Computed values

Co2GeS4 (space group I-42m, #121); r2SCAN0; theoretical Eg^dir 4.287 eV; largest atomic spin magnetic moment 2.559 μ_B
Au2Ca6NS (space group P2_1/c, #14); r2SCAN+rVV10; theoretical band gap 0.0 eV